Cu₂NiSbS₄ [I-42m] / r2SCAN meta-GGA / states at the Fermi level per eV per atom of its element (Cu 3d): 0.15 / states at the Fermi level per eV per atom of its element (Ni 3d): 0.82 / states at the Fermi level per eV per atom of its element (Sb 5s): 0.12 / states at the Fermi level per eV per atom of its element (Sb 5p): 0.073 / states at the Fermi level per eV per atom of its element (S 3p): 0.24
Nb₁₂MoAl₃ [Pmmm] / r2SCAN meta-GGA / mean Bader charge (Nb): 0.16 e / mean Bader charge (Mo): -0.97 e / mean Bader charge (Al): -0.30 e
Y₆InSe₃S₂ [C2/m] / r2SCAN meta-GGA / shear modulus: 42.5 GPa / Young's modulus: 108 GPa / Poisson ratio: 0.27 / density: 5.46 g/cm³ / hydrostatic bulk modulus: 76.7 GPa / universal anisotropy index: 1.6
Ba₂PdCuZn₆ [Fm-3m] / r2SCAN meta-GGA / field gradient Vzz (Ba): 0.00 ×10²¹ V/m² / field gradient Vzz (Pd): 0.00 ×10²¹ V/m² / field gradient Vzz (Cu): 0.00 ×10²¹ V/m² / field gradient Vzz (Zn): -11.5 ×10²¹ V/m² / field gradient's asymmetry (Zn): 0.00 / quadrupole coupling size (Zn): 33.9 MHz